First-principles data

revPBE predicts that NiAs-type IrSn (P63/mmc) has a volume of the conventional unit cell of 80.23 Å³ and a number of atoms in the cell of 4.
HSE06+D3(BJ) gives triclinic C₃H₆N₈ (P1̄) a volume of the conventional unit cell of 291.8 Å³, a number of formula units Z of 2 and a volume per atom of 8.583 Å³.
PBE predicts that orthorhombic TiMoNi₂Si₂ (Pmc2₁) has a volume of the conventional unit cell of 155.9 Å³ and a number of atoms in the cell of 12.
r2SCAN predicts that triclinic YAc₃Be₄O₁₀ (P1) has a volume of the conventional unit cell (Z = 1) of 212.2 Å³ and a volume per atom of 11.79 Å³.
r2SCAN predicts that trigonal V₂PdAgS₄ (P3̄m1) has a volume of the conventional unit cell of 132.0 Å³, a number of atoms in the cell of 8 and a volume per atom of 16.50 Å³.
PBEsol predicts that Sc4AgAl3 (I4/mmm) has a volume of the conventional unit cell of 306.1 Å³, a number of formula units Z of 2 and a volume per atom of 19.13 Å³.
LAK gives Si4Ge3Sn (Pmm2) a volume of the conventional unit cell (8 atoms) of 188.2 Å³.
HSE06 gives orthorhombic CsSmSiS₄ (P2₁2₁2₁) a volume of the conventional unit cell (Z = 4) of 789.0 Å³.
PBEsol gives Mg2ZnCdTe4 (I-4) a volume of the conventional unit cell of 514.1 Å³ and a number of atoms in the cell of 16.
PBE+D3 gives orthorhombic Ga₃PAs₂ (Imm2) a volume of the conventional unit cell of 271.1 Å³ and a number of atoms in the cell of 12.
r2SCAN+rVV10 predicts that orthorhombic Sc₄AsTe₃ (Cmmm) has a volume of the conventional unit cell (16 atoms) of 385.1 Å³.
r2SCAN gives orthorhombic uranium borocarbide (UBC) (Pnma) a volume of the conventional unit cell of 146.8 Å³ and a number of formula units Z of 4.
r2SCAN gives monoclinic Th₂NbVS₆ (P2₁/c) a volume of the conventional unit cell (Z = 2) of 417.4 Å³ and a volume per atom of 20.87 Å³.
r2SCAN gives cubic MgPtCuIn (F4̄3m) a volume of the conventional unit cell of 259.7 Å³ and a number of formula units Z of 4.
r2SCANh predicts that tetragonal Ag₁₆Zn₈ZrSi₇Se₃₂ (I4̄) has a volume of the conventional unit cell of 3124 Å³ and a number of atoms in the cell of 128.
PBEsol gives tetragonal RbNaOsO₄ (I4̄) a volume of the conventional unit cell of 293.8 Å³ and a number of formula units Z of 2.
r2SCAN gives Ba5CAs2 (I4/m) a volume of the conventional unit cell (Z = 4) of 1191 Å³ and a volume per atom of 37.23 Å³.
r2SCAN predicts that monoclinic Na₄Ti₅O₁₂ (C2/m) has a volume of the conventional unit cell (Z = 2) of 519.1 Å³.
MACE-MPA-0 (machine-learned potential) predicts that rhombohedral V₃Mo₃Sn₂ (R32) has a volume of the conventional unit cell (hexagonal axes, 24 atoms) of 384.1 Å³.
HSE06 predicts that tetragonal La₂PdZnAs₂O₂ (P4̄m2) has a volume of the conventional unit cell of 150.4 Å³ and a number of atoms in the cell of 8.
r2SCAN+rVV10 predicts that orthorhombic La₂MgO₄ (Cmce) has a volume of the conventional unit cell (28 atoms) of 380.2 Å³ and a volume per atom of 13.58 Å³.
MACE-MPA-0 (machine-learned potential) predicts that tetragonal Sr₂ZrRuO₆ (I4/m) has a volume of the conventional unit cell (Z = 2) of 269.6 Å³ and a volume per atom of 13.48 Å³.
r2SCAN+rVV10 gives monoclinic Ga₄SnO₈ (P2/m) a volume of the conventional unit cell of 147.4 Å³ and a number of atoms in the cell of 13.
r2SCAN+rVV10 gives monoclinic Hf₁₀Ta₂Be₄HgSi₈Te₄ (P2/m) a volume of the conventional unit cell (Z = 1) of 549.8 Å³ and a volume per atom of 18.96 Å³.